HSE06 + SOC predicts that hole carriers in GeF2 [P2_12_12_1] has a Seebeck coefficient S at T = 300 K and doping concentration 1e+18 cm⁻³ of 583 μV K⁻¹, a Seebeck coefficient S at T = 300 K and doping concentration 1e+19 cm⁻³ of 386 μV K⁻¹, a Seebeck coefficient S at T = 300 K and doping concentration 1e+20 cm⁻³ of 197 μV K⁻¹ and a Seebeck coefficient S at T = 300 K and doping concentration 1e+21 cm⁻³ of 65 μV K⁻¹.